{"formula": "BaAu2GeSeS3", "sg": "P1", "xc": "r2SCAN and r2SCAN+rVV10", "remark": "signs depend on the cell's orientation", "electronic EO coefficient r31^el [pm/V]": -2.02, "electronic EO coefficient r21^el [pm/V]": 1.54, "electronic EO coefficient r53^el [pm/V]": -1.71, "electronic EO coefficient r62^el [pm/V]": 1.29, "electronic EO coefficient r12^el [pm/V]": 0.45, "electronic EO coefficient r33^el [pm/V]": 0.42}